DFT results

C$_2$Si$_3$ (space group R3m); r²SCAN; density 3.056 g/cm³; mean distance to the nearest neighbour 1.892 Å; lattice constant a 3.156 Å; lattice constant c 40.92 Å; mean distance from the C site to its 4 nearest neighbours 1.913 Å
Au2CdGeS4 (space group Amm2); r²SCAN; density 6.370 g/cm³; mean distance to the nearest neighbour 2.313 Å; lattice constant a 4.010 Å; lattice constant b 8.346 Å; lattice constant c 11.02 Å; mean distance from the S site to its 4 nearest neighbours 2.480 Å
thallium silver aluminum sulfide (TlAg$_7$Al$_8$S$_{16}$) (space group P1), treated as non-magnetic; r²SCAN; density 4.04 g/cm³; cohesive energy 3.95 eV/atom
BaCa(O2)2 (space group P21/c); r²SCAN; density 4.57 g/cm³; energy above competing phases 28 meV/atom; cohesive energy 4.66 eV/atom
BaPt2InGa (space group P4/nmm); r²SCAN; density 10.5 g/cm³
zirconium aluminum nitride (Zr$_5$Al$_3$N) (space group P6$_3$/mcm); r²SCAN; density 5.53 g/cm³; energy above competing phases 53 meV/atom; cohesive energy 5.68 eV/atom; states at Fermi level 0.63 per eV per atom
gallium selenide (Ga$_3$Se$_4$) (space group P$\bar{4}$3m); r²SCAN+rVV10; density 4.93 g/cm³; energy above competing phases 141 meV/atom; cohesive energy 3.39 eV/atom; states at Fermi level 0.36 per eV per atom
Y10Ga3Bi3 (space group P-62m); r²SCAN; density 6.43 g/cm³; energy above competing phases 18 meV/atom; cohesive energy 4.29 eV/atom; states at Fermi level 0.46 per eV per atom
(TiO$_2$)$_{0.438}$(HfO$_2$)$_{0.379}$(Al$_2$O$_3$)$_{0.183}$ glass; r²SCAN+rVV10 (remark: a learned potential made the glass); density 5.693 g/cm³; Young's modulus 134.459 GPa; mean coordination of the cations 5.616; mean bond length 1.973 Å; formation energy -3.410 eV/atom
amorphous Si87Ca13 oxynitride with 62% N; r²SCAN+rVV10 (remark: a learned potential made the glass); density 2.894 g/cm³; Young's modulus 162.708 GPa; mean coordination of the cations 4.329; mean bond length 1.867 Å; formation energy -1.798 eV/atom
Re$_6$C$_2$N (space group P$\bar{6}$2m); r²SCAN; density 18.58 g/cm³; energy above competing phases 2 meV/atom; cohesive energy 7.23 eV/atom; states at Fermi level 0.24 per eV per atom
Na$_2$SrGeSe$_4$ (space group I$\bar{4}$2m); r²SCAN+rVV10; density 4.02 g/cm³; energy above competing phases 42 meV/atom; cohesive energy 3.62 eV/atom